First-principles data

(001) monoclinic Sr2SnGe surface (P21/m, #11), outermost layer Sr, subsurface Sn
functional: DFT (r2SCAN)
work function: 1.9 eV